Calculated properties

| Compound | Space group | Theory | Result |
|---|---|---|---|
| 3R-WS₂ | R3m, No. 160 | SevenNet-l3i5+D3(BJ) (machine-learned potential) | volume of the conventional unit cell (hexagonal axes) 155.9 Å³; number of atoms in the cell 9 |
| tetragonal CeRhIn₅ | P4/mmm, No. 123 | PBE0 | volume of the conventional unit cell 165.5 Å³; number of atoms in the cell 7 |